| Crystal | Symmetry | Theory | Result |
|---|---|---|---|
| CoAl | R-3m | GGA-PBE | cell volume (hexagonal axes) 74.27 Å³; number of atoms in the cell 6 |
| BaAlGe | P-6m2 | r2SCAN+rVV10 | cell volume V 84.33 Å³; number of atoms in the cell 3; volume per atom 28.11 Å³ |